Q: What does r²SCAN give for Ca2NiPt2 (Immm)?
A: The energy below which phonons contribute half of the electrical resistivity at 77 K is 11 meV.

Q: What does r²SCAN give for PrPdIn (P6̄2m)?
A: The energy below which phonons contribute half of the electrical resistivity at 77 K is 10 meV.

Task: estimate the r²SCAN result for blue gold (AuIn₂).
Answer: energy below which phonons contribute half of the electrical resistivity at 77 K 7.4 meV

Q: What does r²SCAN give for SrMg12 (I4/mmm)?
A: The energy below which phonons contribute half of the electrical resistivity at 77 K is 15 meV.

Q: What does r²SCAN give for Zr6Bi2P (P-62m)?
A: The energy below which phonons contribute half of the electrical resistivity at 77 K is 13 meV.

Q: What does r²SCAN give for NbRu6Al5 (Immm)?
A: The energy below which phonons contribute half of the electrical resistivity at 77 K is 19 meV.